First-principles data

compound  space group  theory  result
Cu2SnBr6  R-3  r²SCAN+D3(BJ)  conventional cell volume (hexagonal axes, 27 atoms) 728.9 Å³
Cs2ZnSn3Se8  P212121  r²SCAN0  conventional cell volume (56 atoms) 1911 Å³; volume per atom 34.13 Å³
MgCuAs  P4/nmm  r²SCAN  conventional cell volume 98.28 Å³; number of formula units Z 2; volume per atom 16.38 Å³
Ti6TlB11  R-3m  r²SCAN  conventional cell volume (hexagonal axes) 1035 Å³; number of atoms in the cell 108; volume per atom 9.580 Å³
ScHfN2  R-3m  PET-OMat-S (machine-learned potential)  conventional cell volume (hexagonal axes) 139.0 Å³; number of formula units Z 3
cotunnite HfO2  Pnma  PET-MAD-S 1.6+D3(BJ) (machine-learned potential)  conventional cell volume 118.0 Å³; number of formula units Z 4
NiAs-type CoS  P63/mmc  HSE03  conventional cell volume (Z = 2) 49.07 Å³; volume per atom 12.27 Å³
TiScBr6  R-3  PET-OMat-S (machine-learned potential)  conventional cell volume (hexagonal axes, Z = 3) 698.9 Å³
CaBi2ZrO6  R3  PBEsol  conventional cell volume (hexagonal axes, 30 atoms) 443.7 Å³
ordered In0.25Ga2.75BO6  Pm  r²SCAN  conventional cell volume (40 atoms) 375.2 Å³
Mn3Fe5Co8  Pm-3m  r²SCAN  conventional cell volume 183.8 Å³; number of formula units Z 1
Nd5Ir3  P4/ncc  revTPSS  conventional cell volume 798.1 Å³; number of formula units Z 4
AlSe  R-3m  r²SCAN+D3(BJ)  conventional cell volume (hexagonal axes) 299.3 Å³; number of atoms in the cell 12
Hf4CN3  R-3m  r²SCAN  conventional cell volume (hexagonal axes, Z = 3) 283.9 Å³; volume per atom 11.83 Å³
KClO3  Pnma  r²SCAN  conventional cell volume 340.6 Å³; number of atoms in the cell 20; volume per atom 17.03 Å³
ZnSn3O4  I4mm  rVV10  conventional cell volume (16 atoms) 289.8 Å³
CrB-type NbB  -  PBEsol  conventional cell volume (8 atoms) 89.77 Å³; volume per atom 11.22 Å³
Zr10CrW  P-1  r²SCAN  conventional cell volume 258.6 Å³; number of atoms in the cell 12
Fe2Ni5  R-3m  r²SCAN  conventional cell volume (hexagonal axes, Z = 3) 228.6 Å³
SrPtP  P213  r²SCAN  conventional cell volume (Z = 4) 261.8 Å³
Ti3VO6  Pc  r²SCAN  conventional cell volume 206.0 Å³; number of atoms in the cell 20
Mo2S3Se  P21/m  MACE-MPA-0+D3(BJ) (machine-learned potential)  conventional cell volume 220.1 Å³; number of formula units Z 2
TaNbWMo  Imm2  r²SCAN  conventional cell volume 536.5 Å³; number of formula units Z 8; volume per atom 16.77 Å³
1T-TaSe2  P-3m1  r²SCAN+D3(BJ)  conventional cell volume (Z = 1) 66.15 Å³